Calculated properties

rev-vdW-DF2 gives tetragonal Ca-Ir-Pt-Al compound Ca₂IrPt₃Al₄ (space group P4̄m2, #115) a density of states within about 0.4 eV of the Fermi level of 0.419 states/eV per atom.